Simulation summary

r2SCAN meta-GGA gives ZnAl2S4 in Pm, monoclinic a unit-cell volume (7 atoms) of 146.4 Å³.
DFT-LDA predicts that Ce4NiSb4 in I-42m, tetragonal has a conventional cell volume of 488.0 Å³, a number of formula units Z of 2 and a volume per atom of 27.11 Å³.
r²SCAN+rVV10 gives NaOH·H2O in P21/c, monoclinic a unit cell volume (Z = 4) of 215.3 Å³.
r2SCAN meta-GGA predicts that Sc2Hf2O5Se2 in I4/mmm, tetragonal has a unit-cell volume (Z = 2) of 352.8 Å³.
PET-MAD-S 1.6+D3(BJ) (machine-learned potential) gives CsNbWO6 in Imma, orthorhombic a unit cell volume of 556.6 Å³ and a number of formula units Z of 4.
r2SCAN meta-GGA predicts that TiV3 in Cmcm, orthorhombic has a unit cell volume (16 atoms) of 237.1 Å³.
r2SCAN meta-GGA predicts that FeNiSi2 in P21, monoclinic has a volume of the unit cell (16 atoms) of 173.1 Å³.
PET-OMAD-S (machine-learned potential) predicts that LaPdGaSi in R3m, rhombohedral has a unit cell volume (hexagonal axes) of 238.9 Å³ and a number of atoms in the cell of 12.
SevenNet-l3i5+D3(BJ) (machine-learned potential) gives Ge2Sn3SiN8 in Pm, monoclinic a unit cell volume of 197.2 Å³ and a number of formula units Z of 1.
PET-OMat-S+D3(BJ) (machine-learned potential) predicts that PSeBr in R3m has a volume of the conventional unit cell (hexagonal axes) of 214.5 Å³ and a number of formula units Z of 3.
GGA-PBE predicts that SnPbSSe in P3m1, trigonal has a volume of the unit cell of 116.9 Å³ and a number of atoms in the cell of 4.
r2SCAN meta-GGA predicts that PtGa in P213 has a cell volume (8 atoms) of 119.0 Å³ and a volume per atom of 14.88 Å³.